Calculated properties

Task: estimate the DFT (r2SCAN) result for GaIrMo$_4$Nb$_2$ (Pm).
Answer: unit-cell volume 126.6 Å³ and number of atoms in the cell 8

Q: What does PET-OMat-S+D3(BJ) (machine-learned potential) give for K$_2$GeH$_6$ (P-3m1)?
A: The cell volume V (9 atoms) is 111.0 Å³ and the volume per atom is 12.33 Å³.

Q: What does DFT (r2SCAN) give for Ga$_2$MgC$_2$ (P-6m2)?
A: The cell volume V (Z = 1) is 67.46 Å³.

Q: What does SevenNet-0 (machine-learned potential) give for ZnHg$_2$Te$_3$ (P3m1)?
A: The cell volume V (Z = 1) is 205.7 Å³.

Task: estimate the SevenNet-l3i5 (machine-learned potential) result for zinc-blende SiGe (F-43m).
Answer: unit cell volume 174.9 Å³ and number of formula units Z 4

Task: estimate the DFT (PBEsol) result for lead titanate (Amm2).
Answer: unit cell volume 122.9 Å³ and number of atoms in the cell 10

Task: estimate the PET-OMat-S+D3(BJ) (machine-learned potential) result for Cd$_4$HgS$_5$ (I-4).
Answer: unit cell volume 506.8 Å³ and number of formula units Z 2

Q: What does r2SCAN0 give for Ca24Mg7HgO32 (Fmmm)?
A: The unit cell volume is 3251 Å³ and the number of formula units Z is 4.

Q: What does r2SCAN+U give for CrLi$_2$F$_4$ (C2/m)?
A: The cell volume V is 156.2 Å³, the number of atoms in the cell is 14 and the volume per atom is 11.16 Å³.

Q: What does EAM (force field) give for NiPdCoFe$_3$ (P4mm) (remark: doubtful: it relaxed to a cell whose proportions differ from the given one's by over 8%)?
A: The volume of the conventional unit cell (Z = 1) is 71.89 Å³.

Q: What does DFT (r2SCAN) give for B$_2$CN$_2$ (R3m)?
A: The cell volume (hexagonal axes) is 351.0 Å³, the number of atoms in the cell is 60 and the volume per atom is 5.850 Å³.

Q: What does DFT (r2SCAN) give for BaB$_2$O$_3$F$_2$ (P321)?
A: The conventional cell volume (8 atoms) is 86.40 Å³.